First-principles data

At the r2SCAN level, Ag2Pd6Mg in No. 136 shows a formation energy relative to the convex hull of 26 meV/atom, a cohesive energy of the solid of 3.79 eV per atom, a density of states at the Fermi level of 0.68 per eV per atom, a bare Sommerfeld coefficient of 14.40 mJ/(mol K²) and a mass density of 10.46 g/cc. At the r2SCAN level, Zn2ZrY3 in No. 123 shows a formation energy relative to the convex hull of 69 meV/atom, a cohesive energy of the solid of 3.70 eV per atom, a density of states at the Fermi level of 0.92 per eV per atom, a bare Sommerfeld coefficient of 12.96 mJ/(mol K²) and a mass density of 5.53 g/cc. According to r2SCAN, AuSrBa2 in No. 63 has a formation energy relative to the convex hull of 24 meV/atom, a cohesive energy of the solid of 2.74 eV per atom, a density of states at the Fermi level of 0.94 per eV per atom, a bare Sommerfeld coefficient of 8.88 mJ/(mol K²), a mass density of 5.03 g/cc and a formation energy per atom including spin-orbit coupling of -0.421 eV per atom. At the r2SCAN level, OsBeCaO5 in No. 15 shows a formation energy relative to the convex hull of 37 meV/atom, a cohesive energy of the solid of 5.66 eV per atom, a density of states at the Fermi level of 0.22 per eV per atom, a bare Sommerfeld coefficient of 4.16 mJ/(mol K²), a mass density of 5.97 g/cc and a formation energy per atom including spin-orbit coupling of -2.138 eV per atom. At the r2SCAN level, Sn2MnHf6 in No. 189 shows a formation energy relative to the convex hull of 5 meV/atom, a cohesive energy of the solid of 5.62 eV per atom, a density of states at the Fermi level of 0.63 per eV per atom, a bare Sommerfeld coefficient of 13.41 mJ/(mol K²), a mass density of 11.92 g/cc and a formation energy per atom including spin-orbit coupling of -0.301 eV per atom. According to r2SCAN, Cr4NiLiSe8 in No. 216 has a formation energy relative to the convex hull of 23 meV/atom, a cohesive energy of the solid of 3.69 eV per atom, a density of states at the Fermi level of 0.25 per eV per atom, a bare Sommerfeld coefficient of 8.1 mJ/(mol K²) and a mass density of 5.29 g/cc. At the r2SCAN level, Ca3Ni4Si4N3 in I4/mmm shows a formation energy relative to the convex hull of 31 meV/atom, a cohesive energy of the solid of 5.07 eV per atom, a density of states at the Fermi level of 0.26 per eV per atom, a bare Sommerfeld coefficient of 8.5 mJ/(mol K²) and a mass density of 4.38 g/cc. At the r2SCAN level, Rh2PrP2 in No. 129 shows a formation energy relative to the convex hull of 8 meV/atom, a density of states at the Fermi level of 0.46 per eV per atom, a bare Sommerfeld coefficient of 5.45 mJ/(mol K²) and a mass density of 8.14 g/cc.